Simulation summary

cubic NiSSn (P213)
functional: r²SCAN
mean atomic volume: 17.0 A^3/atom